Ca<sub>2</sub>Ti<sub>2</sub>SnO<sub>8</sub> (C2/m), uniaxially strained by +3% along [001] by mBEEF -> computed direct band gap 3.571 eV
RhAsSe (P2<sub>1</sub>3) by HSE06 + spin-orbit coupling -> Seebeck coefficient at zero doping and 900 K with 1/τ(E) ∝ DOS(E) 611 uV/K
Ta<sub>2</sub>Nb<sub>2</sub>C<sub>3</sub> (C2/m) by r2SCAN -> D(E<sub>F</sub>) with spin-orbit interaction 0.36 per eV per atom, SOC-corrected cohesive energy 7.92 eV per atom
Li<sub>2</sub>ScIO<sub>6</sub> (R3), C<sub>O</sub> defect, Wyckoff position 9b at (0.01, 0.38, 0.45) by r2SCAN with HSE06 band edges (remark: further charges may be stable) -> ZPL (h⁺ capture at q = +1) 2.93 eV, Franck-Condon shift d<sub>FC</sub> for capture of a hole by a center of charge +1 1.71 eV, average vibrational quantum for hole capture by a center of charge +1 56 meV, S (Huang–Rhys, lower bound) for h⁺ capture at q = +1 30.8
RbKNaAs (F-43m) by PBE0 -> computed energy band gap 1.8 eV
Pd<sub>3</sub>S (Cmcm) by r2SCAN -> square root of the per-axis mean-square displacement (MSD) of Pd at 298 K 0.095 Å, square root of the per-axis mean-square displacement (MSD) of S at 298 K 0.082 Å
amorphous Fe<sub>62</sub>Cr<sub>20</sub>B<sub>18</sub> by r2SCAN (remark: a learned potential made the glass) -> density 7.13 g/cm^3
Ba<sub>3</sub>YNb<sub>2</sub>O<sub>9</sub> (P-3m1) by r2SCAN -> average Bader charge of Ba 1.58 e, average Bader charge of Y 2.17 e, average Bader charge of Nb 2.68 e, average Bader charge of O -1.36 e
CaY<sub>2</sub>F<sub>8</sub> (C2/m) by r2SCAN -> energy above the convex hull 64 meV atom⁻¹, cohesive energy 5.93 eV per atom, density 4.42 g/cm^3
Mg<sub>2</sub>PdZn<sub>5</sub> (I4/mmm) by r2SCAN -> elastic shear modulus 18.3 GPa, Young's modulus 51.3 GPa, Poisson's coefficient ν 0.40, density 6.57 g/cm^3, incompressibility K 85.9 GPa, universal anisotropy index A^U 34
Co<sub>3</sub>OF<sub>5</sub> (Pmn2<sub>1</sub>) by r2SCAN+U -> maximum sphere-projected spin moment 2.82 Bohr magnetons, average spin splitting in the highest 1 eV of occupied states 0.029 eV, avg. spin splitting (CBM to CBM + 1 eV) 0.025 eV, E(best non-AM order) − E(best AM order) 3.8 meV per magnetic atom
SnTe (Pnma) by HSE06 + spin-orbit coupling -> intrinsic Seebeck coefficient at 600 K -103 uV/K, intrinsic Seebeck coefficient at 900 K -98 uV/K
C7H9NO4S (P-1) by r2SCAN+rVV10 -> energy separation between the two highest valence bands 0.30 eV
Sr2Au3Al5 (Ibam) by r2SCAN (remark: metallic, and in good metals electrons carry most of the heat) -> Pugh's ratio B/G 2.18, compressional wave velocity 4.17 km s⁻¹, transverse sound velocity 2.23 km s⁻¹, mean acoustic wave velocity 2.49 km s⁻¹, θ<sub>D</sub> 267 K, minimum lattice thermal conductivity κ<sub>min</sub> 0.63 W m-1 K-1
ZrSnO3 (R-3) by strained cells' levels (r2SCAN, without spin-orbit coupling) -> valence-band deformation potential 2.4 eV
K<sub>2</sub>P<sub>3</sub> (Fmmm) by r2SCAN+rVV10 -> NN P–P separation 2.15 Å, shortest K–P bond length 3.32 Å